compound & symmetry & method & r2SCAN gap without SOC [eV] & measured \\
\hline
monoclinic Ga₂Se₃ & C2/m & r2SCAN & 1.59 & Ga2Se3 (phase not stated): band gap = 1.9 eV \\
triclinic C₂₀H₂₂N₈Pd & P1̄ & r2SCAN & 2.33 & - \\
rhombohedral CaMgSe₂ & R3m & r2SCAN & 2.62 & - \\
orthorhombic Y₄O₄S₃ & Amm2 & r2SCAN & 2.42 & - \\
tetragonal Tl₂GaPaF₈ & I4̄m2 & r2SCAN & 3.31 & - \\
cubic Bi₅CuS₈ & F4̄3m & r2SCAN & 1.26 & - \\
rhombohedral La₂GeTe & R3m & r2SCAN & 0.18 & - \\
trigonal NaSnSbTe₃ & P3m1 & r2SCAN & 0.60 & - \\